## Sr15Ge16IrO48 (I-42m)
r2SCAN results
cell volume: 1758 Å³
number of atoms in the cell: 160

## SnMn3STe3 (P3m1)
r2SCAN results
cell volume (Z = 1): 257.0 Å³

## NbPdSi (Pnma)
r2SCAN results
cell volume: 180.7 Å³
number of atoms in the cell: 12
volume per atom: 15.06 Å³

## Ba3Ta5N10 (Cm)
PBE results
cell volume (Z = 2): 553.3 Å³
volume per atom: 15.37 Å³

## Al2CaGe2Zn2 (P-3m1)
r2SCAN results
cell volume: 143.4 Å³
number of formula units Z: 1

## AgAsLi2Se4 (I-42m)
vdW-DF-C09 results
cell volume (16 atoms): 388.9 Å³

## K2HgSiSe4 (I-42m)
PBEsol+D3 results
cell volume: 409.7 Å³
number of atoms in the cell: 16
volume per atom: 25.61 Å³

## Ba8I4SSeTe2 (Immm)
PBEsol results
cell volume (32 atoms): 1235 Å³

## S4Sc2Sn (C2/m)
SOGGA results
cell volume: 315.3 Å³
number of formula units Z: 2

## AuSbSn2 (R3m)
r2SCAN+rVV10 results
cell volume (hexagonal axes): 379.8 Å³
number of formula units Z: 3

## MoNbW2 (F-43m)
MACE-MPA-0 (machine-learned potential) results
cell volume (16 atoms): 263.6 Å³

## ordered Ta0.5Nb0.5 (Pm-3m)
PET-OMAD-S (machine-learned potential) results
cell volume: 35.21 Å³
number of atoms in the cell: 2
volume per atom: 17.61 Å³

## Fe4H2K2Mn7O22 (C2/m)
r2SCAN+U results
cell volume (Z = 2): 756.3 Å³
volume per atom: 10.22 Å³

## Si2SrY (Amm2)
LDA results
cell volume: 184.5 Å³
number of atoms in the cell: 8

## PdSiZr (F-43m)
PBEsol results
remark: doubtful
cell volume (12 atoms): 219.9 Å³

## Pd2Sn4Sr (Cmcm)
r2SCAN+rVV10 results
cell volume: 651.3 Å³
number of atoms in the cell: 28

## phenakite (Be2O4Si)
HSE06 results
cell volume (hexagonal axes, Z = 18): 1106 Å³
volume per atom: 8.780 Å³

## Pt4Si (I4/m)
LAK results
cell volume: 161.6 Å³
number of formula units Z: 2

## AgAu3Nb (Cm)
PET-OMat-S (machine-learned potential) results
cell volume (Z = 2): 178.1 Å³

## As2Ga8P3Sb3 (Pm)
PBE results
cell volume: 397.0 Å³
number of formula units Z: 1

## Cr2O4Zn (Fd-3m)
RPBE results
cell volume (56 atoms): 607.0 Å³
volume per atom: 10.84 Å³

## Ti2Pt3Ag (Pmma)
r2SCAN results
cell volume (12 atoms): 189.0 Å³
volume per atom: 15.75 Å³

## Ca2Cl9Cs3Mg (P-3m1)
r2SCAN+rVV10 results
cell volume (Z = 1): 433.9 Å³
volume per atom: 28.93 Å³

## In2GaAlSb4 (Amm2)
r2SCAN results
cell volume (16 atoms): 513.2 Å³
volume per atom: 32.08 Å³

## AlCu2InO4 (P-3m1)
PBE results
cell volume: 97.53 Å³
number of atoms in the cell: 8
volume per atom: 12.19 Å³

## HgLa4Mg2Sn (Pmmm)
HISS results
cell volume: 247.5 Å³
number of atoms in the cell: 8

## Al2BaO9Sr2Zr (P-3m1)
PBEsol results
cell volume: 182.4 Å³
number of formula units Z: 1
volume per atom: 12.16 Å³

## ordered GaSb0.25As0.75 (P-43m)
BLYP results
cell volume: 215.7 Å³
number of atoms in the cell: 8

## Nb2CS2 (R-3m)
rev-vdW-DF2 results
cell volume (hexagonal axes): 236.6 Å³
number of atoms in the cell: 15

## Pt3Au5 (R-3m)
LAK results
cell volume (hexagonal axes): 429.0 Å³
number of formula units Z: 3
volume per atom: 17.87 Å³

## CaCs2H4 (I4/mmm)
r2SCAN+rVV10 results
cell volume: 318.2 Å³
number of formula units Z: 2
volume per atom: 22.73 Å³

## Co2AlSi (P4/mmm)
optB88-vdW results
cell volume: 44.42 Å³
number of formula units Z: 1